Calculated properties

Formula	Symmetry	Theory	Result
MoIr₂Co intermetallic	Amm2, #38	MACE-MPA-0 (machine-learned potential)	unit-cell volume (16 atoms) 219.5 Å³
Ga₂NAs	P-4m2, #115	CAM-B3LYP+SOC	unit-cell volume (Z = 2) 130.1 Å³; volume per atom 16.27 Å³
thallium magnesium niobium oxide Tl₄MgNb₂O₈	P-31m, #162	HSE06	unit-cell volume (Z = 3) 957.6 Å³; volume per atom 21.28 Å³
W₂Si₃Ge	Amm2, #38	PET-OMAD-S (machine-learned potential)	unit-cell volume (12 atoms) 165.1 Å³
lanthanum rhodium telluride La₄RhTe₃	P2/c, #13	r2SCAN+rVV10	unit-cell volume 522.6 Å³; number of atoms in the cell 16
calcium iridium sulfide Ca₅Ir₃S₁₂	P-62m, #189	SevenNet-l3i5 (machine-learned potential)	unit-cell volume (Z = 1) 420.9 Å³
W₃Co intermetallic	Pm-3n, #223	PBEsol	unit-cell volume 115.4 Å³; number of formula units Z 2
gold cobalt sulfide AuCoS₂	R-3m, #166	HSE06	unit-cell volume (hexagonal axes, Z = 3) 202.9 Å³
PdGeSi	I4mm, #107	LAK	unit-cell volume 98.34 Å³; number of atoms in the cell 6
Sc2Ge5	P-4m2	r2SCAN	unit-cell volume (Z = 1) 134.0 Å³
In₃IrAu₂ intermetallic	P4/mmm, #123	PBEsol	unit-cell volume 111.1 Å³; number of atoms in the cell 6
Fe₅Co₂Pt₃ intermetallic	P4/mmm, #123	MACE-MPA-0 (machine-learned potential)	unit-cell volume 131.7 Å³; number of atoms in the cell 10
chromium vanadium phosphide CrVP₂	P-3m1, #164	PBEsol	unit-cell volume 49.65 Å³; number of atoms in the cell 4
Nb₄CN	I-4m2, #119	r2SCAN	unit-cell volume (Z = 2) 168.4 Å³
As₂S₃	Pnma, #62	PBE+D3(BJ)	unit-cell volume (20 atoms) 415.4 Å³
Sn₃SiC₂	P3m1, #156	rVV10	unit-cell volume 118.5 Å³; number of formula units Z 1
Ag2SrO2	I41/amd	r2SCAN	unit-cell volume 333.6 Å³; number of formula units Z 4
titanium molybdenum nitride TiMo₃N₄	P-6m2, #187	MACE-MPA-0 (machine-learned potential)	unit-cell volume (8 atoms) 79.45 Å³
Na4PmTb3Te8	R-3m	r2SCAN+rVV10	unit-cell volume (hexagonal axes) 1512 Å³; number of formula units Z 3
B2AsSb	P-4m2	PBEsol	unit-cell volume (4 atoms) 62.75 Å³
magnesium zirconium tin oxide MgZrSnO₄	Pnma, #62	r2SCAN+rVV10	unit-cell volume 349.4 Å³; number of formula units Z 4
HfIn₂TeO₈	Cmmm, #65	r2SCAN	unit-cell volume 300.5 Å³; number of formula units Z 2; volume per atom 12.52 Å³
magnesium cadmium selenide Mg₃CdSe₄	I-42m, #121	r2SCAN+rVV10	unit-cell volume 424.5 Å³; number of formula units Z 2
CuLi₂PO₄	Pmn2₁, #31	r2SCAN	unit-cell volume (Z = 2) 161.0 Å³; volume per atom 10.06 Å³